Computed values

PBEsol+DMFT predicts that ScPdSi (Pnma, orthorhombic) has a max. long-lived d moment (PM state) of 0.010 μB, a largest instantaneous d-shell magnetic moment of 0.776 μB and an effective mass enhancement of 1.008. GGA-PBEsol gives NaAgCdSeS (P3m1, trigonal) (+3% strain along [1$\bar{1}$00], no Poisson relaxation) a strain-induced change in total energy of 3.731 meV per atom and a uniaxial stress (tension positive) of 2.021 GPa. r²SCAN predicts that Rh$_4$Zn$_3$Al (P4/mmm, tetragonal) has a R at λ = 450 nm of 49 %, a R at λ = 550 nm of 50 %, a R at λ = 633 nm of 48 % and a R at λ = 650 nm of 49 %. r2SCAN+rVV10 predicts that BaP (Pbca, orthorhombic) (at a temperature of 300 K) has a lattice thermal conductivity of 2.4 W/(m K), a lattice thermal conductivity without isotope scattering of 2.4 W/(m K), a κ$_{lat}$ (grain size 100 nm) of 1.7 W/(m K), a phonon thermal diffusivity of 2.0 mm²/s, an isochoric volumetric heat capacity of 1.21 MJ/(m³ K) and a specific-heat-weighted anharmonic phonon linewidth in percent of frequency of 1.9. PET-MAD-S 1.6 (machine-learned potential) gives Ga3AlBP5 (Imm2) a lowest Γ-point phonon frequency excluding acoustic modes (imaginary reported as negative) of 85.43 cm^-1, a Tr(κ$_L$)/3 at 300 K of 31.72 W/(m K) and a κ$_l$,avg (300 K, no isotope scattering) of 33.05 W/(m K). r²SCAN predicts that Zr$_6$CoZn$_5$ (Immm, orthorhombic) has a ρ × λ (worst axis) of 29.7 ×10⁻¹⁶ Ω m². HSE12s gives SrPbNb$_2$O$_8$ (C2/m, monoclinic) a lowest Γ-point phonon frequency excluding acoustic modes (imaginary reported as negative) of 75.73 cm^-1. MS-B86bl gives BaCaAg$_4$S$_4$ (C2/m, monoclinic) a ΔH$_f$ of -0.81 eV per atom. HSE gives SrAs$_2$O$_4$ (C2, monoclinic) a calculated band gap of 5.10 eV. r²SCAN predicts that ZrNbSi (P4/nmm, tetragonal) has a bulk modulus B$_0$ of 158 GPa. GGA-PBEsol gives MoRu$_2$Ni(100) (Imm2, orthorhombic) (5.4 Å slab) a calculated band gap of 0.00 eV. r²SCAN gives NbIrSi (Pnma, orthorhombic) a R at λ = 450 nm of 52 %, a R at λ = 550 nm of 54 %, a R at λ = 633 nm of 55 % and a R at λ = 650 nm of 56 %.